We ran r2SCAN on intermetallic Sc4MgAgAl2 (R-3m, #166) and found that its optical dielectric constant (real part, 633 nm) is -1.6 and its imaginary part of the relative permittivity at 633 nm is 19.
We ran dielectric-dependent PBE0 on amorphous Si0.9Dy0.1O1.95 on 4H-SiC (remark: a learned potential made the glass; 4f levels left out) and found that its calculated electronic band gap of the insulating layer is 8.87 eV.